Calculated properties

Compound & Space group & Case & Theory & Remark & Result & measured \\
\hline
TiGe$_2$C$_3$ & P6$_3$mc & - & TASK & - & calculated band-gap energy 1.43 eV & - \\
Ta$_2$Ir & I4/mcm & - & HSE06 hybrid DFT & - & DOS near E$_F$ (about ±0.2 eV) 0.732 states/eV per atom & - \\
ZnCoF$_6$ & Fm$\bar{3}$m & - & r2SCAN meta-GGA & - & heat of formation -2.09 eV atom⁻¹ & - \\
Mn4(PO4)3 & Cc & - & HSE06 hybrid DFT & - & calculated band-gap energy 1.62 eV & - \\
Ti$_5$MnFe$_4$ & P4/mmm & - & r2SCAN meta-GGA & - & real part of the relative permittivity at 633 nm 18; absorptive part ε$_2$ of the complex permittivity for 633 nm light 36 & - \\
alpha-Al2O3 & R-3c & Mg on Al's site next to interstitial Cu & PBE0 & Mg_Al–Cu_i can rearrange into a lower defect & association energy for Mg$_{Al}$[1-] + Cu$_{i}$[2+] ⇌ (Mg$_{Al}$-Cu$_{i}$)[1+] (energy cost of separating the pair) 1.14 eV; association energy for Mg$_{Al}$[1-] + Cu$_{i}$[1+] ⇌ (Mg$_{Al}$-Cu$_{i}$)[0] (energy cost of separating the pair) 0.66 eV & - \\
C$_{18}$H$_{13}$Br & P$\bar{1}$ & - & r²SCAN+rVV10 & - & effective mass of holes at 20° to the b-axis 2.2 m0; hole effective mass at 17° from the c* axis 4.0 m0; hole effective mass at 14° from the normal to the bc plane 13 m0 & - \\
CaLaNiCu & Amm2 & - & HSEsol & - & calculated band-gap energy 0.00 eV & - \\
InSnSb & P6$_3$mc & +2.4% uniaxial strain along [0001] & r2SCAN meta-GGA & - & lattice parameter along the a axis 4.280 angstrom; c lattice constant 11.44 angstrom; calculated density 6.500 g/cm³; average distance from each atom to its closest neighbor 3.041 angstrom; shortest In–neighbor distance in the first coordination shell 3.142 angstrom; maximum first-shell bond length around indium 3.240 angstrom & - \\
P63mc BeO(0001)A on R3m MoS2(0001) & - & - & r²SCAN+rVV10 with HSE06 band edges & - & VBO (BeO − MoS$_2$) -1.87 eV; CBO (BeO − MoS$_2$) 6.32 eV & - \\
K$_3$AmO$_4$ & P2/c & - & r2SCAN meta-GGA & - & n-type DOS effective mass 5.5 m0; conduction band effective density of states N$_c$ at 300 K 3.2e+20 cm⁻³; energy separation to the next conduction band of the same spin 0.53 eV; energy separation to the opposite-spin conduction band minimum 2.22 eV; hole effective mass 6.8 m0; hole density-of-states effective mass 5.5 m0 & - \\
Ca$_2$RhCuIn(110) & Imm2 & outermost layer a half-occupied layer of In, subsurface Ca & r2SCAN meta-GGA & - & E$_{vac}$ − E$_F$ 3.12 eV & - \\
ZnTa$_4$Te$_4$Se$_4$ & F$\bar{4}$3m & - & r²SCAN+rVV10 & - & EFG asymmetry parameter η at the Te site 0.00; electric field gradient V$_{zz}$ at Se -0.70 ×10²¹ V/m²; EFG asymmetry parameter η at the Se site 0.00 & - \\
ZnWO$_4$ & P2$_1$/c & - & r²SCAN shifted to the HSE06 gap & - & refractive index n (λ → ∞) 2.40; ε$_∞$ 5.77; RI at 589 nm 2.54; static electronic birefringence 0.155; birefringence Δn at 589 nm 0.160; photon energy hν at the 1 per micron onset of direct absorption 2.83 eV & ZnWO4 (P2/c): refractive index 2.2 \\
Fe$_2$Co$_5$ & P$\bar{1}$ & - & r2SCAN meta-GGA & - & Fe 3d electron count per atom (filled states) 6.7; occupied Fe 3d band center relative to the Fermi level -3.08 eV; Co 3d electron count per atom (filled states) 7.7; occupied Co 3d band center relative to the Fermi level -3.21 eV & - \\
monolayer InSe on Ti(10-10) & - & - & r²SCAN+rVV10 with HSE06 band edges & the sheet didn't stay whole; this method failed a lab check: a barrier's change between two contacts, against spectra & φ$_{Bn}$ 0.926 eV; φ$_{Bp}$ 1.49 eV & - \\
Zn12Bi & I4/mmm & - & r2SCAN meta-GGA & - & electric field gradient V$_{zz}$ at Bi -6.64 ×10²¹ V/m²; EFG asymmetry parameter η at the Bi site 0.00; size of the Bi NMR quadrupolar coupling C$_Q$ 67.7 MHz; Bi NQR frequency ν$_{NQR}$ (highest line) 11.3 MHz & - \\
Nb6WBi & F4132 & - & r2SCAN meta-GGA & - & cell volume per atom 18.6 Å³ per atom & - \\
Zr$_3$Ir(101) & I$\bar{4}$2m & 12.5 Å film & r2SCAN meta-GGA & - & surface energy σ 1.84 J/m^2 & - \\
Ca$_4$Bi$_2$O & I4/mmm & O$_{Bi}$ center, in the growth that favours it most & r²SCAN+rVV10 with HSE06 band edges & - & E$_f$(q = +1, E$_F$ = E$_{VBM}$) 1.34 eV; E$_f$(q = 0, E$_F$ = E$_{VBM}$) 2.40 eV; E$_f$(q = -1, E$_F$ = E$_{VBM}$) 3.56 eV & - \\
KTl$_2$La$_3$Se$_6$ & P$\bar{3}$m1 & - & r2SCAN meta-GGA & - & modulus of rigidity (G) 21 GPa; Young's modulus (Y) 52 GPa & - \\
ZnSiN$_2$ & R$\bar{3}$m & at 8 GPa & HSE06@PBE & - & calculated lowest direct band-gap energy E$_{dir}$ 4.496 eV & - \\
Nb$_6$RuIn & Pm$\bar{3}$ & Ir$_{Ru}$ center, 1 in 4 & PET-OMat-S (machine-learned potential) & - & energy of substitution -0.93 eV & - \\
Y$_4$Pd$_{12}$Zn & Im$\bar{3}$m & - & r2SCAN meta-GGA & - & Im ε$_{inter}$ at ħω = 0.5 eV 27; Im ε$_{inter}$ at ħω = 0.75 eV 5.9; Im ε$_{inter}$ at ħω = 1 eV 4.0; Im ε$_{inter}$ at ħω = 1.25 eV 17; Im ε$_{inter}$ at ħω = 1.5 eV 32; Im ε$_{inter}$ at ħω = 2 eV 27 & - \\